| crystal | space group | case | method | remark | bulk modulus [GPa] |
|---|---|---|---|---|---|
| YMn2Si2 | I4/mmm | - | r2SCAN meta-GGA | - | 128 |
| Al4PAs2Sb | P-42m | - | GGA-PBEsol | - | 70 |
| MgPd4Zn3 | P4/mmm | - | r2SCAN meta-GGA | - | 143 |
| Si3As4 | I-42m | - | r2SCAN meta-GGA | - | 61 |
| La2InSn | P4/mmm | - | HSE06 hybrid DFT | - | 43 |
| RbPbCl3 | P6_3/mmc | - | r2SCAN+rVV10 | - | 20 |
| YZnGe | P6_3/mmc | - | r2SCAN meta-GGA | - | 87 |
| Ba2CoIr3O12 | C2/m | - | r2SCAN+U | - | 113 |
| SrCu2Al9 | P6/mmm | - | HSE06 hybrid DFT | - | 71 |
| ZrNF | P21/c | - | r2SCAN meta-GGA | - | 162 |
| La2Mn2O7 | Fd-3m | - | r2SCAN+U | - | 177 |
| FePb4 | P4/mcc | in the unit cell of FeSn4 | PET-OMat-S (machine-learned potential) | doubtful: it relaxed to a cell whose proportions differ from the given one's by over 8% | 78 |
| Ta2Nb6W | P-1 | - | r2SCAN meta-GGA | - | 193 |
| SrCa2Mg3 | P4/mmm | - | r2SCAN meta-GGA | - | 24 |
| MgGa2SnN4 | I-42m | - | r2SCAN+rVV10 | - | 166 |
| CuMnS4 | P2_1/c | - | r2SCAN meta-GGA | - | 75 |
| CaMnSnO4 | Imma | - | r2SCAN+U | - | 122 |
| AlTiN2 | R-3m | - | r2SCAN meta-GGA | - | 281 |
| Tl2Zr3OF12 | R-3m | - | r2SCAN meta-GGA | - | 68 |
| YCo5Ga7 | Imm2 | - | r2SCAN meta-GGA | - | 131 |
| Ca6VO8 | Fm-3m | - | r2SCAN meta-GGA | - | 116 |
| Ag5In | P-62m | - | PET-OMAD-S (machine-learned potential) | - | 106 |
| Y3Cu7Al2 | R-3m | - | r2SCAN meta-GGA | - | 104 |
| SnC6Si | P3m1 | - | GGA-PBEsol | - | 210 |